Simulation summary

BaCaYInTe4 (space group P2/m) | DFT-r2SCAN | total magnetic moment per formula unit 0.00 μB
Rb4O15 (space group P1) | DFT-r2SCAN (remark: the magnetic order is undecided) | total magnetic moment 4.00 μB/formula unit
Cs3BiTe3 (space group P213) | r²SCAN+rVV10 | total spin moment 0.00 μB per formula unit
YbAg3 (space group Pm-3m) | DFT-PBE | magnetic moment 0.00 μB per formula unit
CsBa2NpO5 (space group Immm) | DFT-r2SCAN | total spin moment 0.00 μB/formula unit
CuMnTe4 (space group P21/c) | r²SCAN+rVV10 | magnetic moment 4.15 μB per formula unit
NaAgS5 (space group P2/c) | DFT-r2SCAN | magnetic moment per formula unit 0.00 μB
Tl6Ti2O6S (space group Pmmn) | r²SCAN+rVV10 | total spin moment 0.00 μB per formula unit
Co4Ni (space group Immm) | WC | magnetic moment 7.19 μB per formula unit
NaLiNi2O4 (space group P2/m) | DFT-PBE (remark: another spin order may be lower) | total moment μ_tot 2.00 μB per formula unit
Ru5Co (space group P-6m2) | TPSS (remark: other calculations of this phase find no net moment) | net moment per formula unit 1.12 μB
LiScO2 (space group R-3m) | DFT-r2SCAN | net magnetic moment per f.u. 0.00 μ_B
AlMoO4 (space group Cmmm) | r²SCAN+U | net magnetic moment 0.00 μB per formula unit
Er2Ti2O7 (space group Fd-3m) | r²SCAN+rVV10 (remark: 4f moments left out) | magnetic moment per formula unit 0.00 μB
Ba3O2Cl2 (space group Pnma) | r²SCAN+rVV10 | total spin moment 0.00 μB/formula unit
rock-salt BaO | SCAN | total magnetic moment per formula unit 0.00 μB
LiV2N3 (space group Cmcm) | DFT-r2SCAN (remark: the magnetic order is undecided) | total spin moment per formula unit 0.00 μB
LiMg7Si3P (space group R3m) | DFT-r2SCAN | net magnetic moment 0.00 μB per formula unit
Mn8Si (space group Fmm2) | DFT-r2SCAN | net moment per formula unit 5.3 μB
CdCoO2 (space group P-4m2) | DFT-PBE | magnetic moment per formula unit 0.00 μB
TaS2Cl2 (space group P-1) | DFT-r2SCAN | magnetic moment 0.00 μB/formula unit
RbLi2CrO3 (space group Cmcm) | DFT-r2SCAN (remark: another spin order may be lower) | net magnetic moment 3.00 μB per formula unit
CsLiMn2Sb2 (space group I4mm) | DFT-HSE06 | total spin moment 0.00 μB per formula unit
LiAg2Se2 (space group P-3m1) | DFT-r2SCAN | total moment μ_tot 0.00 μB per formula unit